Calculated properties

Crystal & Symmetry & System & Theory & Average volume per atom [Å3/atom] \\
\hline
BaSiP2O8 & C2/m & -2% uniaxial strain along [010] & r²SCAN & 12.5 \\